Task: estimate the DFT-HSE06 result for a S_O center in pyrite-type MgO2.
Answer: donor level (+/0) above Ev 0.81 eV and donor ionization energy (+/0) 5.54 eV

Q: What does DFT-r2SCAN give for Cs3 Rb1 Te2 (space group P-4m2)?
A: The lowest zone-center optical phonon frequency (negative if imaginary) is 37.01 cm^-1, the average electronic part of the relative permittivity is 3.273, the mean long-wavelength refractive index is 1.809 and the refractive index difference ne − no is 0.001.

Task: estimate the r2SCAN + SOC result for F4 Mn1 Rb1 (space group P21/c).
Answer: magnetocrystalline anisotropy constant 0.014 MJ/m³, MCA energy 0.0080 meV per magnetic atom and spin-only magnetisation 0.51 T

Task: estimate the r2SCAN+U result for Ag1 F6 Ni2 (space group P42/mnm).
Answer: mean local plus induced spin moment per Ag atom 1 Bohr magnetons and mean local plus induced spin moment per Ni atom 2 Bohr magnetons

Task: estimate the r2SCAN with HSE06 band edges result for a N_O center in Ba3 O9 W2 (space group R-3c) (36f position, fractional coordinates -0.0, 0.16, 0.09, synthesis conditions most favouring the defect) (remark: further charges may be stable).
Answer: defect formation energy of the 0 charge state for EF at the valence band edge 2.62 eV and defect formation energy of the -1 charge state for EF at the valence band edge 4.20 eV

Q: What does r2SCAN+rVV10 give for copper(001) deposited on gallium oxide (0001) (corundum type) (remark: this method failed a lab check: a work of adhesion's change between two substrates)?
A: The interface separation energy is 1.43 J/m2, the work of adhesion (limited to the metal's work of cohesion) is 1.43 J/m2 and the contact angle is 107 °.

Task: estimate the r2SCAN+D3(BJ) result for C6H2B2Cl2Se4 (space group P-1) ((001) biaxial strain, ε = -3%).
Answer: volume 18.6 Å^3/atom

Q: What does r2SCAN + SOC give for Al1 F6 Na1 Pb1 (space group P-31c)?
A: The hole-band spin splitting is 0.00 meV, the coefficient α of the SOC-induced valence-band spin splitting is 0.00 eV Å, the CB spin splitting is 0.00 meV and the linear spin-splitting coefficient of the conduction band is 0.00 eV Å.

Q: What does DFT-r2SCAN give for Al1 Ni6 Ta1 (space group P4/mmm)?
A: The real part ε1 of the complex permittivity for 633 nm light is -11 and the imaginary part of the relative permittivity at 633 nm is 37.

Q: What does DFT-PBEsol give for Ga2 Hf2 O7 (space group C2/m)?
A: The electron effective mass m* is 0.41 mₑ.

Task: estimate the DFT-r2SCAN result for Au9 Ca2 Mg3 (space group C222).
Answer: worst-axis ρ0λ 21.4 ×10⁻¹⁶ Ω m²

Q: What does r2SCAN+rVV10 give for Na2Li7Mg3Au6In3Sn3 (space group P3m1)?
A: The volume is 17.9 Å^3/atom.

Task: estimate the HSE06 + SOC result for holes in PbC4NH5S2 (space group P-1).
Answer: thermopower at 600 K for a doping level of 1e+18 cm⁻³ 677 μV/K, thermopower at 600 K for a doping level of 1e+19 cm⁻³ 479 μV/K, thermopower at 600 K for a doping level of 1e+20 cm⁻³ 283 μV/K and thermopower at 600 K for a doping level of 1e+21 cm⁻³ 97 μV/K

Q: What does r2SCAN with HSE06 band edges give for a V_Ca center in Ca2 O8 Zr3 (space group C2/m) (growth conditions most conducive to defect formation) (remark: further charges may be stable)?
A: The defect formation energy of the +3 charge state for EF at the valence band edge is 1.55 eV, the defect formation energy of the +2 charge state for EF at the valence band edge is 2.72 eV, the defect formation energy of the +1 charge state for EF at the valence band edge is 4.17 eV, the defect formation energy of the 0 charge state for EF at the valence band edge is 5.47 eV, the defect formation energy of the -1 charge state for EF at the valence band edge is 6.16 eV and the defect formation energy of the -2 charge state for EF at the valence band edge is 7.61 eV.

Task: estimate the DFT-HSE06 result for Ba4 Se1 Te3 (space group Pmmm).
Answer: volume 41.9 Å^3/atom

Task: estimate the r2SCAN+U+rVV10 shifted to the HSE06 gap result for Cs2MoI4Cl2 (space group P-1).
Answer: n (λ = 589 nm, E at 49° to a) 1.34, n(589 nm) at 35° from c 2.14 and refractive index for 589 nm light polarised at an angle of 31° to the b-axis 2.21